Calculations on β-CdUO$_{4}$ with r²SCAN yield an isochoric heat capacity (50 K) of 27.0 J/(mol K), an isochoric heat capacity (100 K) of 61.2 J/(mol K), an isochoric heat capacity (200 K) of 102.6 J/(mol K), an isochoric heat capacity (298 K) of 122.4 J/(mol K), an isochoric heat capacity (600 K) of 141.6 J/(mol K) and an isochoric heat capacity (1000 K) of 146.4 J/(mol K).
Calculations on trigonal W$_{2}$Mo$_{2}$CrN$_{5}$ (P3m1) (P3m1-ordered, unlike-pair fraction 4%) with PBEsol+DMFT yield an electronic heat capacity coefficient γ of 24.23 mJ/(mol K²).
With r²SCAN, we obtain for tetragonal LaIr$_{2}$GaP (P4/nmm) an energy above hull of 23 meV/atom, a cohesive energy of 5.86 eV/atom, a states at Fermi level of 0.57 per eV per atom, an unenhanced Sommerfeld coefficient of 6.70 mJ/(mol K²), a density of 11.73 g/cm³ and a formation energy with spin-orbit coupling of -0.972 eV/atom.
Calculations on orthorhombic Ba$_{3}$PtAs$_{4}$ (Immm) with r2SCAN+rVV10 yield an energy above hull of 69 meV/atom, a cohesive energy of 4.22 eV/atom, a states at Fermi level of 0.23 per eV per atom, an unenhanced Sommerfeld coefficient of 4.32 mJ/(mol K²), a density of 6.30 g/cm³ and a formation energy with spin-orbit coupling of -1.085 eV/atom.
With PBEsol+DMFT, we obtain for Ni8Mg (I4/mmm) (on the lattice of Ni8Al) an electronic heat capacity coefficient γ of 103.05 mJ/(mol K²).
Calculations on hexagonal V$_{4}$ZnInN$_{2}$ (P$\bar{6}$m2) with PBEsol+DMFT yield an electronic heat capacity coefficient γ of 19.328 mJ/(mol K²).
With r²SCAN, we obtain for tetragonal Ti$_{2}$TaZn (P4/mmm) an energy above hull of 66 meV/atom, a cohesive energy of 4.77 eV/atom, a states at Fermi level of 0.64 per eV per atom, an unenhanced Sommerfeld coefficient of 6.00 mJ/(mol K²), a density of 8.75 g/cm³ and a formation energy with spin-orbit coupling of -0.071 eV/atom.
Calculations on orthorhombic Ti$_{5}$AgZn$_{6}$ (Immm) with r²SCAN yield an energy above hull of 65 meV/atom, a cohesive energy of 3.11 eV/atom, a states at Fermi level of 0.53 per eV per atom, an unenhanced Sommerfeld coefficient of 15.0 mJ/(mol K²) and a density of 6.63 g/cm³.
With r2SCAN+U, we obtain for monoclinic TaVO$_{4}$ (P2$_{1}$/c) an isochoric heat capacity (50 K) of 13.8 J/(mol K), an isochoric heat capacity (100 K) of 41.4 J/(mol K), an isochoric heat capacity (200 K) of 87.0 J/(mol K), an isochoric heat capacity (298 K) of 112.2 J/(mol K), an isochoric heat capacity (600 K) of 138.0 J/(mol K) and an isochoric heat capacity (1000 K) of 145.2 J/(mol K).
Calculations on trigonal GeSi$_{5}$ (P3m1) with PBEsol yield an entropy at 298.15 K of 130.02 J/(mol K).
Calculations on tetragonal BaRh$_{2}$GaAs (I4mm) with r²SCAN yield an energy above hull of 31 meV/atom, a cohesive energy of 4.60 eV/atom, a states at Fermi level of 0.25 per eV per atom, an unenhanced Sommerfeld coefficient of 2.95 mJ/(mol K²) and a density of 7.58 g/cm³.
With PBEsol+DMFT at 600 K with a fixed double counting, we obtain for tetragonal V$_{4}$PtGa$_{3}$ (P$\bar{4}$m2) (double counting: fixed, bands: pbesol, kelvin: 600) a magnetic ions' share of the states at the poorer edge of the gap by DMFT, taken as 0 if there is no gap or a wide band sets it of 0.00 % and an electronic heat capacity coefficient by DMFT of 36.0 mJ/(mol K²).